Calculated properties

Task: estimate the r2SCAN result for Ti₄NbPt₅ (space group P4/mmm).
Answer: unit-cell volume 155.2 Å³ and number of formula units Z 1

Task: estimate the r2SCAN+rVV10 result for Cs₂MgSnTe₄ (space group I4̄2m).
Answer: unit-cell volume 618.9 Å³ and number of atoms in the cell 16

Q: What does r2SCAN give for MgZnSbI (space group P3̄m1)?
A: The unit-cell volume is 228.4 Å³, the number of atoms in the cell is 8 and the volume per atom is 28.55 Å³.

Q: What does r2SCAN+rVV10 give for Co₃Fe₂O₅(OH)₅ (space group P1)?
A: The unit-cell volume is 163.4 Å³ and the number of atoms in the cell is 20.

Q: What does rVV10 give for tin sesquioxide (Sn₂O₃) (space group R3̄)?
A: The unit-cell volume (hexagonal axes) is 518.7 Å³, the number of atoms in the cell is 30 and the volume per atom is 17.29 Å³.

Task: estimate the HSE06 result for cation-ordered rock-salt lithium orthoniobate.
Answer: unit-cell volume 590.3 Å³, number of formula units Z 8 and volume per atom 9.223 Å³

Task: estimate the r2SCAN result for Na₂TiMo₂O₉ (space group P3c1).
Answer: unit-cell volume 336.6 Å³ and number of atoms in the cell 28

Q: What does r2SCAN+D3(BJ) give for CdZn₃O₄ (space group Amm2)?
A: The unit-cell volume is 212.1 Å³ and the number of formula units Z is 2.

Q: What does PBE give for ScBN₂ (space group P3m1)?
A: The unit-cell volume is 80.62 Å³, the number of formula units Z is 2 and the volume per atom is 10.08 Å³.

Q: What does PBEsol give for BaSr₂Nb₃O₉ (space group P4/mmm)?
A: The unit-cell volume is 197.2 Å³ and the number of formula units Z is 1.

Q: What does MS-PBEl give for BaSrCuAg (space group F4̄3m)?
A: The unit-cell volume (16 atoms) is 498.1 Å³ and the volume per atom is 31.13 Å³.

Task: estimate the r2SCAN result for YMnSi (space group I4/mmm).
Answer: unit-cell volume (12 atoms) 233.5 Å³ and volume per atom 19.46 Å³

Task: estimate the HSE06 result for In₄AlP₃Sb₂ (space group Imm2).
Answer: unit-cell volume 560.0 Å³, number of atoms in the cell 20 and volume per atom 28.00 Å³

Q: What does r2SCAN give for YK₂BiSeS₃ (space group Pm)?
A: The unit-cell volume is 219.2 Å³ and the number of atoms in the cell is 8.

Task: estimate the PBEsol result for CsInI₂ (space group P3̄m1).
Answer: unit-cell volume (Z = 1) 192.1 Å³

Q: What does PBE give for Mg₃AsBi (space group Pm)?
A: The unit-cell volume is 139.5 Å³ and the number of formula units Z is 1.